DFT results

KTmCl$_4$ (space group C2/c) by r²SCAN+rVV10 -> ΔE$_f$ -2.57 eV atom⁻¹
beta1-potassium hexafluorouranate(IV) by r²SCAN+U -> ΔE$_f$ -3.66 eV atom⁻¹